NbCo<sub>2</sub>B (space group P2<sub>1</sub>/c) by DFT-r2SCAN → mean ε2 of the transitions between bands from 800 to 2500 nm 40.5, mean absorption of a small sphere in water from 700 to 1350 nm 3.06 μm² per μm³, mean absorption of a small sphere in water from 400 to 700 nm 8.9 μm² per μm³
L21 Co<sub>2</sub>TiSi by DFT-r2SCAN → mean ε2 of the transitions between bands from 800 to 2500 nm 9.1, mean absorption of a small sphere in water from 700 to 1350 nm 3.03 μm² per μm³, mean absorption of a small sphere in water from 400 to 700 nm 4.0 μm² per μm³
Tm<sub>3</sub>Pd<sub>4</sub>Ge<sub>4</sub> (space group Immm) by DFT-r2SCAN → mean ε2 of the transitions between bands from 800 to 2500 nm 21.3, mean absorption of a small sphere in water from 700 to 1350 nm 6.0 μm² per μm³, mean absorption of a small sphere in water from 400 to 700 nm 12.8 μm² per μm³